Calculated properties

PBEsol+DMFT predicts that MoGa [Pm-3m] has a coefficient of the T-linear term in the electronic heat capacity of 4.774 mJ/(mol K²).

r2SCAN predicts that monoclinic BaCuZn [#12] has an E<sub>hull</sub> of 48 meV per atom, an E<sub>coh</sub> of 2.57 eV/atom, a density of states at the Fermi level of 0.60 per eV per atom, a band-structure Sommerfeld coefficient γ<sub>band</sub> of 4.26 mJ/(mol K²) and a density of 5.87 g cm⁻³.

PBEsol+DMFT gives infinite-layer GdNiO<sub>2</sub> a coefficient of the T-linear term in the electronic heat capacity of 23.528 mJ/(mol K²).

r2SCAN predicts that tetragonal La<sub>3</sub>Rh<sub>7</sub>B<sub>2</sub> [#139] has an E<sub>hull</sub> of 72 meV per atom, an E<sub>coh</sub> of 5.86 eV/atom, a density of states at the Fermi level of 0.68 per eV per atom, a band-structure Sommerfeld coefficient γ<sub>band</sub> of 19.2 mJ/(mol K²) and a density of 9.47 g cm⁻³.

r2SCAN gives monoclinic Sc<sub>3</sub>CoAl [#12] an E<sub>hull</sub> of 87 meV per atom, an E<sub>coh</sub> of 4.35 eV/atom, a density of states at the Fermi level of 0.74 per eV per atom, a band-structure Sommerfeld coefficient γ<sub>band</sub> of 8.65 mJ/(mol K²) and a density of 3.84 g cm⁻³.

r²SCAN+U predicts that rhombohedral FeIn<sub>2</sub>AlO<sub>6</sub> [#146] has a C<sub>V</sub>,m at 50 K of 21 J/(mol K), a C<sub>V</sub>,m at 100 K of 65 J/(mol K), a C<sub>V</sub>,m at 200 K of 145 J/(mol K), a C<sub>V</sub>,m at 298 K of 188 J/(mol K), a C<sub>V</sub>,m at 600 K of 231 J/(mol K) and a C<sub>V</sub>,m at 1000 K of 242 J/(mol K).

r2SCAN gives trigonal BaMgGa<sub>2</sub>Sn<sub>2</sub> [#164] an E<sub>hull</sub> of 71 meV per atom, an E<sub>coh</sub> of 3.04 eV/atom, a density of states at the Fermi level of 0.25 per eV per atom, a band-structure Sommerfeld coefficient γ<sub>band</sub> of 3.54 mJ/(mol K²), a density of 5.57 g cm⁻³ and a spin-orbit-corrected formation energy per atom of -0.383 eV/atom.

r2SCAN predicts that NbV3W2 [Cmmm] has an E<sub>hull</sub> of 62 meV per atom, an E<sub>coh</sub> of 6.09 eV/atom, a density of states at the Fermi level of 1.20 per eV per atom, a band-structure Sommerfeld coefficient γ<sub>band</sub> of 17.04 mJ/(mol K²), a density of 11.47 g cm⁻³ and a spin-orbit-corrected formation energy per atom of -0.020 eV/atom.

r²SCAN+rVV10, harmonic, at constant volume predicts that monoclinic Sr<sub>2</sub>B<sub>6</sub>O<sub>11</sub> [#13] has a lattice specific heat at 298 K in the harmonic approximation (r2SCAN) of 270 J/(mol K).

PBEsol+DMFT predicts that tetragonal MgNi<sub>2</sub>Al [#123] (+2.25% strain applied along the [110] axis) has a coefficient of the T-linear term in the electronic heat capacity of 5.576 mJ/(mol K²).

r2SCAN predicts that cubic NbWCrMn [#216] has an E<sub>hull</sub> of 152 meV per atom, an E<sub>coh</sub> of 5.16 eV/atom, a density of states at the Fermi level of 0.36 per eV per atom, a band-structure Sommerfeld coefficient γ<sub>band</sub> of 3.40 mJ/(mol K²), a density of 11.47 g cm⁻³ and a spin-orbit-corrected formation energy per atom of 0.119 eV/atom.

r2SCAN predicts that orthorhombic Ba<sub>2</sub>Ir<sub>2</sub>In [#71] has an E<sub>hull</sub> of 116 meV per atom, an E<sub>coh</sub> of 4.48 eV/atom, a density of states at the Fermi level of 0.45 per eV per atom, a band-structure Sommerfeld coefficient γ<sub>band</sub> of 5.35 mJ/(mol K²), a density of 9.51 g cm⁻³ and a spin-orbit-corrected formation energy per atom of -0.319 eV/atom.

r2SCAN gives Hf6FeCo [Amm2] an E<sub>hull</sub> of 65 meV per atom, an E<sub>coh</sub> of 6.03 eV/atom, a density of states at the Fermi level of 0.75 per eV per atom, a band-structure Sommerfeld coefficient γ<sub>band</sub> of 14.16 mJ/(mol K²), a density of 12.79 g cm⁻³ and a spin-orbit-corrected formation energy per atom of -0.093 eV/atom.

PBEsol+DMFT gives cubic LiRh<sub>2</sub>Si [#225] a coefficient of the T-linear term in the electronic heat capacity of 2.444 mJ/(mol K²).

PBEsol+DMFT predicts that rhombohedral MoAlO<sub>2</sub> [#166] (pressurized to 4 GPa) has a coefficient of the T-linear term in the electronic heat capacity of 3.116 mJ/(mol K²).

r2SCAN predicts that perovskite YGaO3 [Pnma] has an equilibrium volume at 300 K of 11.10 Å^3/atom, a density ρ at T = 300 K of 6.18 g cm⁻³, a static bulk modulus of 200 GPa, a volumetric elastic modulus at 0 K of 195 GPa, a volumetric elastic modulus at 300 K of 192 GPa and an isobaric heat capacity at 300 K of 99.0 J/(mol K).